Calculated properties

PET-OMat-S (machine-learned potential) run on ScAlP2 [P3m1] finished: cell volume V (4 atoms) = 94.02 Å³, volume per atom = 23.51 Å³
r2SCAN meta-GGA run on TaReB [P-62m] finished: cell volume V = 112.8 Å³, number of formula units Z = 3, volume per atom = 12.53 Å³